Simulation summary

We ran DFT-r2SCAN on tetragonal GeRh₂V [No. 139] and found that its mean atomic volume is 14 Å^3/atom.